{"formula": "HfZrTiIr", "sg": "Imm2", "xc": "DFT-r2SCAN", "magnetization M [μB/atom]": 0.0}
{"formula": "VNi5As", "sg": "P4/mmm", "xc": "DFT-r2SCAN", "magnetization M [μB/atom]": 0.2}